DFT results

YZrAg4 (Cmmm) by PET-OMat-S (machine-learned potential) => compression modulus 86 GPa
cesium scandium telluride Cs<sub>2</sub>ScTe<sub>3</sub> (Cmcm) by r²SCAN+rVV10 => interband ε<sub>2</sub> at 0.5 eV 0.00, interband ε<sub>2</sub> at 0.75 eV 0.00, interband ε<sub>2</sub> at 1 eV 0.09, interband ε<sub>2</sub> at 1.25 eV 0.28, interband ε<sub>2</sub> at 1.5 eV 0.37, interband ε<sub>2</sub> at 2 eV 0.75